First-principles data

Calculations on Cr1 Mo1 O8 Pb2 (I-4m2, tetragonal) with r2SCAN (remark: doubtful) yield a unit cell volume (Z = 2) of 394.7 Å³.
Calculations on Be3 Rb2 Se3 Te1 (Cc, monoclinic) with HSEsol yield a conventional cell volume of 858.2 Å³ and a number of atoms in the cell of 36.
Calculations on CsAsF4 (cesium tetrafluoroarsenate(III)) (P-421m, tetragonal) with r2SCAN yield a volume of the conventional unit cell of 257.5 Å³ and a number of atoms in the cell of 12.
Calculations on As1 O2 Sb1 Y2 Zn2 (P4mm, tetragonal) with r2SCAN yield a unit cell volume (8 atoms) of 146.7 Å³.
With HSE06, we obtain for Cu2 Ge1 Mn1 S4 (I-42m, tetragonal) a volume of the conventional unit cell of 310.4 Å³, a number of atoms in the cell of 16 and a volume per atom of 19.40 Å³.
Calculations on La3GaO6 (Cmc21) with r2SCAN+rVV10 yield a unit cell volume of 626.0 Å³ and a number of formula units Z of 4.
With HSE06, we obtain for Al1 Be2 P1 Se2 (Cmc21, orthorhombic) a conventional cell volume (Z = 4) of 439.2 Å³.
With vdW-DF-cx, we obtain for TiPtNiZn (I-4m2) a unit cell volume (Z = 2) of 107.6 Å³.
With r2SCAN, we obtain for CsLa(CN2)2 (C2) a volume of the unit cell of 313.1 Å³ and a number of atoms in the cell of 16.
Calculations on V6Zn2N (P4/mmm) with r2SCAN-L yield a unit cell volume (Z = 1) of 112.6 Å³ and a volume per atom of 12.51 Å³.
Calculations on Cu1 Ga1 Se1 Te1 (I212121, orthorhombic) with LDA yield a volume of the unit cell (Z = 4) of 379.4 Å³ and a volume per atom of 23.71 Å³.
Calculations on irarsite (IrAsS) (P213, cubic) with r2SCAN yield a unit cell volume (Z = 4) of 196.2 Å³.
With r2SCAN, we obtain for Au2 Ge2 Li3 Lu1 (P-4m2, tetragonal) a unit cell volume of 130.6 Å³, a number of atoms in the cell of 8 and a volume per atom of 16.32 Å³.
With r2SCAN, we obtain for VCrFe14 (Cmmm) a volume of the unit cell of 377.9 Å³ and a number of atoms in the cell of 32.
Calculations on Cu5 W1 (Cmmm, orthorhombic) with r2SCAN+SOC yield a unit cell volume (12 atoms) of 147.7 Å³ and a volume per atom of 12.31 Å³.
With r2SCAN, we obtain for Au2 Ba8 N1 Pd1 (Cmmm, orthorhombic) a unit-cell volume of 1032 Å³ and a number of atoms in the cell of 24.
With r2SCAN, we obtain for FeBe2H6 (P-31m) a unit cell volume (Z = 1) of 57.24 Å³.
Calculations on Mg8 S3 Se4 Te1 (P4/mmm, tetragonal) with LDA yield a unit-cell volume of 315.9 Å³ and a number of formula units Z of 1.
With r2SCAN, we obtain for Al3 Ir1 Mo3 Ru1 (P3m1, trigonal) a volume of the conventional unit cell (Z = 1) of 124.7 Å³.
Calculations on Lu2 Mg1 O6 Ti1 (R-3, rhombohedral) with MACE-MPA-0 (machine-learned potential) yield a cell volume (hexagonal axes) of 354.7 Å³, a number of formula units Z of 3 and a volume per atom of 11.82 Å³.
With PBEsol, we obtain for KLaPo2 (P63/mmc) a volume of the conventional unit cell (8 atoms) of 321.4 Å³.
With SevenNet-0 (machine-learned potential), we obtain for Bi3 O14 Sb1 Sn4 (R-3m, rhombohedral) a conventional cell volume (hexagonal axes, 66 atoms) of 919.9 Å³.
Calculations on Co1 Ni2 Si5 W1 (Imm2, orthorhombic) with PBEsol yield a volume of the unit cell (Z = 2) of 240.7 Å³ and a volume per atom of 13.37 Å³.
Calculations on Mg2 O4 Zr1 (C2/m, monoclinic) with optPBE-vdW yield a volume of the unit cell (14 atoms) of 185.2 Å³.